Computed values

| Compound | Space group | Case | Functional | Result |
|---|---|---|---|---|
| silicon(IV) selenide (SiSe2) | P2_1/c | at 300 K | r2SCAN+rVV10 | median phonon group velocity (heat-carrying modes, minimum-κ direction) 1.0 km/s; median τ of heat-carrying phonons along the direction of lowest κ 19 ps |
| AuCrSnSe3 | Cmcm | at 300 K | r2SCAN meta-GGA | median velocity of phonons carrying heat along the best-conducting direction 1.5 km/s; median heat-carrier lifetime in the most thermally conductive direction 20 ps |